Calculations on the cesium manganese iridium hydride CsMnIrH6 (P213, no. 198) with r²SCAN yield a volume of the conventional unit cell (Z = 4) of 489.2 Å³.

With GGA-PBE, we obtain for LaReSi (P4/nmm) a unit cell volume of 129.7 Å³ and a number of formula units Z of 2.

Calculations on HoAu3 intermetallic (Pmmn, no. 59) with RPBE yield a conventional cell volume of 165.1 Å³ and a number of atoms in the cell of 8.

Calculations on the potassium samarium terbium telluride K3Sm2TbTe6 (C2/m, no. 12) with r²SCAN+rVV10 yield a unit cell volume (Z = 2) of 856.6 Å³ and a volume per atom of 35.69 Å³.